CeThO4 in R-3m, no. 166; r²SCAN; density ρ: 8.60 g/cc; atomization energy per atom: 7.49 eV atom⁻¹
Ba2CaAsO6 in Fm-3m, no. 225; r²SCAN; elastic shear modulus: 63.3 GPa; Young's modulus: 162 GPa; ν: 0.28; density ρ: 5.75 g/cc; bulk modulus −V(∂P/∂V): 122 GPa; elastic anisotropy (universal index): 0.08